Simulation summary

HSE06 with spin–orbit coupling predicts that half-Heusler IrTiAs has a undoped Seebeck coefficient (900 K) of -182 μV/K.

DFT-r2SCAN gives a (110) slab of chalcopyrite SnBeAs2 (space group #122) (As-terminated, with BeSn beneath) an outer atoms move out from slab middle (As) of 0.08 Å.

DFT-PBEsol gives Rh substituting for Co in a sheet of CoAlCl6 (1 in 4) a substitution energy of -0.14 eV.

DFT-r2SCAN predicts that trigonal nickel nitride Ni9N (space group #162) has a volume of 10.2 Å³/atom.

r2SCAN+rVV10 gives tetragonal calcium bismuth sulfide Ca4Bi2S (space group #142) a mean Bader basin volume (Ca) of 15.9 Å³, a mean Bader basin volume (Bi) of 63.9 Å³ and a mean Bader basin volume (S) of 29.3 Å³.

HSE06 with spin–orbit coupling predicts that holes in BiB4O6(OH)3 (space group P-1) has a Seebeck coefficient at 900 K (doping 1e+18 per cm³) of 758 μV/K, a Seebeck coefficient at 900 K (doping 1e+19 per cm³) of 559 μV/K, a Seebeck coefficient at 900 K (doping 1e+20 per cm³) of 361 μV/K and a Seebeck coefficient at 900 K (doping 1e+21 per cm³) of 160 μV/K.

r2SCAN with HSE06 band edges gives an O vacancy defect in orthorhombic strontium yttrium oxide SrY2O4 (space group #63) (site 4c at 0 0.45 0.25, in the growth that favours it most) (remark: further charges may be stable) a formation energy with Fermi level in mid gap of -1.48 eV.

r2SCAN+rVV10 gives Ti3Al(0001) (P6_3/mmc)/Ta3N5(110) (Cmcm) (remark: this method failed a lab check: work of separation) a work of separation of 3.34 J/m².

DFT-r2SCAN gives tetragonal Nb-V-Mn compound NbVMn2 (space group #123) a wavelength (dip in reflectance) of 520 nm and a reflectance (dip in reflectance) of 47 %.

PBEsol+DMFT at 600 K with a fixed double counting, paramagnetic predicts that tetragonal Mn-Fe-Al compound Mn2Fe5Al (space group #123) (double counting: fixed, bands: pbesol, kelvin: 600) has a paramagnet's gap by DMFT of 0.0 eV, a lasting local moment by DMFT of 2.77 μB and a largest instantaneous local moment along one axis by DMFT of 3.12 μB.

DFT-r2SCAN predicts that cubic Zr-Ni-Cu compound ZrNi4Cu (space group #216) has a states at the Fermi level of 0.59 per eV per atom.

DFT-PBEsol predicts that rhombohedral tantalum niobium carbide TaNb2C2 (space group #166) has a lowest optical phonon at the zone centre (negative if imaginary) of 134.6 cm⁻¹, a resistivity from phonons at 300 K (in the basal plane) of 18.91 μΩ cm, a resistivity from phonons at 300 K (along c) of 11.95 μΩ cm, an electron-phonon coupling constant λ of 0.384 and an electrons' mean free path at 300 K of 8.426 nm.

DFT-r2SCAN predicts that NiCuZn (space group C2/c) has a plasma frequency of 6.39 eV, a rms Fermi velocity of 6.84 ×10⁵ m/s, a resistivity times mean free path of 8.49 ×10⁻¹⁶ Ω m², a lowest plasma frequency of 5.43 eV, a highest plasma frequency of 6.84 eV and a resistivity times mean free path along best axis of 7.43 ×10⁻¹⁶ Ω m².

DFT-r2SCAN predicts that substitutional Fe on the Mo site in tetragonal vanadium molybdenum oxide VMoO5 (space group #85) (1 in 4) has a density of states within about 0.4 eV of the Fermi level of 0.109 states/eV per atom, a spin polarisation near the Fermi level of -67.27 %, a net spin moment of the cell of 4 μB and a largest spin moment on one atom of 3.801 μB.

r2SCAN with HSE06 band edges gives a B vacancy defect in wurtzite BN a zero phonon line (electron capture at charge -2) of 2.82 eV, a relaxation energy (electron capture at charge -2) of 0.52 eV, a mean phonon energy (electron capture at charge -2) of 139 meV, a lower bound on the Huang Rhys factor (electron capture at charge -2) of 3.7, a classical barrier to nonradiative capture (electron capture at charge -2) of 2.57 eV and an emission peak if radiative (electron capture at charge -2) of 2.31 eV.

DFT-r2SCAN predicts that hexagonal cerium beryllium chromium sulfide Ce3BeCrS7 (space group #173) has a quadrupole coupling size (Cr) of 2.97 MHz and a highest NQR line (Cr) of 1.49 MHz.